Calculated properties

Fm-3m Pt(111) on P63/mmc MoTe2(0001) by r2SCAN+rVV10 (remark: this method failed a lab check: work of separation) -> work of separation 1.30 J/m²
P63/mmc La(0001)/R3m MoS2(0001) interface by r2SCAN+rVV10 (remark: this method failed a lab check: work of separation) -> work of separation 1.40 J/m²
Ba4In3Ga (Pmm2) by r2SCAN -> states at the Fermi level 0.31 per eV per atom
rhombohedral TiSc2CaO6 (R3), H_i by r2SCAN with HSE06 band edges -> zero phonon line (hole capture at charge 0) 4.10 eV, relaxation energy (hole capture at charge 0) 1.04 eV, mean phonon energy (hole capture at charge 0) 72 meV, lower bound on the Huang Rhys factor (hole capture at charge 0) 14.6, classical barrier to nonradiative capture (hole capture at charge 0) 2.24 eV, emission peak if radiative (hole capture at charge 0) 3.06 eV
orthorhombic PtNiFeTi (Pmmm) by r2SCAN + SOC -> orbital moments (spins along b, Pt) 0.034 μB
orthorhombic BiNi5Sc12 (Immm) by r2SCAN -> nearest neighbours (Ni–Ni) 2.39 Å, nearest neighbours (Sc–Ni) 2.43 Å, nearest neighbours (Sc–Bi) 3.14 Å
tetragonal AlGaAg2S4 (I-4) by r2SCAN -> powder d 8.39 pm/V, largest d with pump and harmonic polarised alike 11.5 pm/V, Miller ratio 0.080 pm/V
tetragonal GaMnZr2 (P4/mmm) by r2SCAN -> absorption of a small sphere in water (400 to 700 nm) 15 μm²/μm³, absorption of a small sphere in water (700 to 1350 nm) 4.0 μm²/μm³
Mn4(C2O4)(PO4)2·2H2O (P21/c) by r2SCAN+U+rVV10 -> gap slope with pressure -78.1 meV/GPa, computed gap slope with log volume 5.21 eV, computed least direct gap slope with log volume 5.25 eV, log moment slope with log volume 0.06, hydrostatic bulk modulus 66.8 GPa
orthorhombic Lu4CSe3 (Cmmm) by SevenNet-0 (machine-learned potential) -> shear modulus (Hill average) 45.58 GPa, Young's modulus (Hill average) 116.2 GPa, Poisson's ratio (Hill average) 0.274, longitudinal speed of sound in a polycrystal 3.925 km/s, transverse speed of sound in a polycrystal 2.188 km/s, elastic Debye temperature 264.2 K
Fd-3m Ge(100) on P42/nmc Zn3P2(001) by r2SCAN+rVV10 with HSE06 band edges -> valence offset (film less substrate) 0.86 eV, conduction offset (film less substrate) 0.36 eV
rhombohedral In2FeBiO6 (R3) by r2SCAN+U -> rms displacement along one axis at 298 K (Bi) 0.078 Å, rms displacement along one axis at 298 K (Fe) 0.072 Å, rms displacement along one axis at 298 K (In) 0.070 Å, rms displacement along one axis at 298 K (O) 0.086 Å
monoclinic AlCsP2TeS6 (C2) by r2SCAN+rVV10 shifted to the HSE06 gap -> refractive index at long wavelengths 2.27, electronic permittivity 5.16, refractive index at 589 nm 2.42, birefringence at long wavelengths 0.277, birefringence at 589 nm 0.386, Abbe number 10
rhombohedral NbHf3C2N2 (R-3m) by r2SCAN -> interband ε2 (3 eV) 3.5, interband ε2 (5 eV) 9.5
CaAuAl (P-62m) by r2SCAN -> field gradient Vzz (Ca) -1.07 ×10²¹ V/m², field gradient's asymmetry (Ca) 0.45, quadrupole coupling size (Ca) 1.05 MHz, highest NQR line (Ca) 0.221 MHz, field gradient Vzz (Al) -0.55 ×10²¹ V/m²
triclinic NbOBr2 (P-1), two-dimensional structure, 2-layer by MACE-MPA-0+D3(BJ) (machine-learned potential) (remark: doubtful) -> cleavage energy 0.28 J/m2
tetragonal Ag4LuLa3O4 (I4mm) by HSE06 -> computed band gap 0.00 eV
trigonal Al2EuSi2O8 (P-3) by r2SCAN shifted to the HSE06 gap -> refractive index at long wavelengths 1.56, electronic permittivity 2.44, refractive index at 589 nm 1.58, birefringence at long wavelengths 0.005, birefringence at 589 nm 0.005, Abbe number 56
trigonal Zn2Hg4S3Se3 (P3m1), -2.25% equibiaxial strain in (0001) by PET-OMAD-S (machine-learned potential) (remark: without LO-TO splitting) -> highest zone-center phonon 321 cm-1
orthorhombic Pd2Mg5Sr (Immm) by SevenNet-0 (machine-learned potential) -> formation energy -0.43 eV/atom
Sr3Ni4In4 (I-43m) by r2SCAN -> electrons per atom (filled shells, Ni 3d) 8.9, band centre from the Fermi level (filled shells, Ni 3d) -1.67 eV, electrons per atom (filled shells, In 5s) 1.5, band centre from the Fermi level (filled shells, In 5s) -5.61 eV, electrons per atom (filled shells, In 5p) 2.6, band centre from the Fermi level (filled shells, In 5p) -2.05 eV
rhombohedral BaLi4Sb2 (R-3m) by PBEsol (remark: doubtful) -> static dielectric constant 18.8
P-31m Ta2N(10-10) on Pnna GeAsSe(001) by r2SCAN+rVV10 (remark: this method failed a lab check: work of separation) -> work of separation 2.15 J/m²
zincblende GaSb, N hopping between interstitial positions, q = -1 by r2SCAN (remark: r2SCAN's barrier changed by -0.35 eV from the smaller supercell to the larger, so it may not be converged in the cell's size; The final single points moved r2SCAN's barrier by +0.31 eV, so it depends on the k-points, or on which electronic state a run finds) -> migration barrier (in all three dimensions) 1.14 eV
Y3Ru2Al9 (Immm) by r2SCAN -> mean Bader charge (Y) 1.54 e, mean Bader charge (Ru) -3.02 e, mean Bader charge (Al) 0.16 e
P-3m1 Pr2O2Se(0001) on P-6m2 InSe(0001) by r2SCAN+rVV10 -> work of separation 0.444 J/m², shortest distance across 3.36 Å, interface dipole 0.192 eV
Sr2Ta2O7 (Cmc21), holes by r2SCAN + SOC -> Seebeck coefficient at 900 K (doping 1e+18 per cm³) 822 μV/K, Seebeck coefficient at 900 K (doping 1e+19 per cm³) 624 μV/K, Seebeck coefficient at 900 K (doping 1e+20 per cm³) 426 μV/K, Seebeck coefficient at 900 K (doping 1e+21 per cm³) 231 μV/K
orthorhombic Ta2O5(110) surface (Pmmn), O termination above TaO by r2SCAN -> surface energy 0.79 J/m2
Ti6Nb2CN7 (R-3m), spin-orbit: if heavy by r2SCAN with the coupling to phonons -> Sommerfeld coefficient γ in r2SCAN, with any correction for spin-orbit coupling 30.44 mJ/(mol K²)
C15H10CdO6 (P2/c), H vacancy, site 4g at 0.47 0.07 0.1 by r2SCAN+rVV10 with HSE06 band edges -> zero phonon line (electron capture at charge +1) 3.13 eV, relaxation energy (electron capture at charge +1) 1.00 eV, mean phonon energy (electron capture at charge +1) 117 meV, classical barrier to nonradiative capture (electron capture at charge +1) 1.13 eV, emission peak if radiative (electron capture at charge +1) 2.12 eV, emission width at 300 K (electron capture at charge +1) 0.81 eV
hexagonal BiCuSr (P63/mmc) by r2SCAN + SOC (remark: The undoped crystal's own electrons and holes change the coefficient by 10 μV/K or more up to 10¹⁹ per cm³ at 300 K, up to 10²⁰ at 600 K and up to 10²⁰ at 900 K, and the second set's often at heavier doping and lower temperature too. Those values, of which some even have their sign reversed, hang on the overlap, and on giving electrons and holes the same relaxation time. r2SCAN can close a real gap) -> undoped conductivity over relaxation time (300 K) 6.9 ×10¹⁸ per Ω m s, undoped conductivity over relaxation time (600 K) 10 ×10¹⁸ per Ω m s, undoped conductivity over relaxation time (900 K) 15 ×10¹⁸ per Ω m s
hexagonal Al2La (P63/mmc) by r2SCAN -> interband ε2 (3 eV) 16, interband ε2 (5 eV) 8.5